DFT results

hexagonal CuScO2(11-20) with a trigonal BaSb2O6(10-12) overlayer / r2SCAN+rVV10 / ideal work of separation (W_sep) 1.42 J/m^2 / d_min (film–substrate) 1.97 Å / interface dipole 0.45 eV
Cr2SiB2 in Cmmm / r2SCAN / CIE L* 80 / CIELAB a* -1 / CIE b* 4 / C* 4
Ag3Ga5 in Imm2 / r2SCAN / density of states at the Fermi level 0.31 per eV per atom
tin diselenide (SnSe2) in Fd-3m / r2SCAN / calculated minimum direct band gap 0.799 eV; vs experimental value: SnSe2 (CdI2 type (C6), P-3m1): smallest direct gap 1.62 eV (direct transition, optical absorption)
Y2Hf2O5S2 in I4/mmm, electrons / HSE06 with spin–orbit coupling / maximum power factor divided by relaxation time at 600 K with a Seebeck coefficient magnitude of at least 100 μV/K 9.9 ×10¹⁰ W/(m K² s) / maximum power factor divided by relaxation time at 900 K with a Seebeck coefficient magnitude of at least 100 μV/K 18 ×10¹⁰ W/(m K² s)
Ti2Ni3Zn2 in R-3m / r2SCAN / average Ti Bader charge 1.40 e / average Ni Bader charge -0.90 e / average Zn Bader charge -0.06 e
F-43m BeSe(100) on C2/c BiVO4(010) / r2SCAN+rVV10 with HSE06 band edges / VBO (BeSe − BiVO4) 2.52 eV / CBO (BeSe − BiVO4) 2.72 eV
RbMnGaF6 in P312 / r2SCAN+U / mh* (ab plane) 29 m_e